With r2SCAN meta-GGA, we obtain for Rh2IrCu3 intermetallic (space group Amm2) a cell volume (12 atoms) of 154.3 Å³.